Computed values

formula & symmetry & system & theory & result \\
\hline
Mg₄O₇Zn₃ & C2/m, #12 & - & r²SCAN & crystallographic density D_x 5.07 g/cm3; energy above the convex hull of competing phases 39 meV/atom; cohesive energy of the solid 4.59 eV/atom \\
ScInS2 & R-3m & holes & HSE06 + spin-orbit coupling & thermoelectric power at room temperature and a carrier density of 1e+18 cm⁻³ 371 μV K⁻¹; thermoelectric power at room temperature and a carrier density of 1e+19 cm⁻³ 184 μV K⁻¹; thermoelectric power at room temperature and a carrier density of 1e+20 cm⁻³ 54 μV K⁻¹ \\
Y3TaS7 & Cmcm & - & HSE & calculated direct gap E_g,dir 1.616 eV; hole conductivity effective mass (directional harmonic mean) 0.751 m₀ \\
Fe6AlGe & P4/mmm & - & PET-OMat-S (machine-learned potential) & G_VRH 59.10 GPa; VRH Young's modulus 155.1 GPa; elastic stiffness coefficient c11 166.5 GPa; elastic stiffness coefficient c12 124.3 GPa; elastic stiffness coefficient c13 121.7 GPa; elastic stiffness coefficient c33 170.7 GPa \\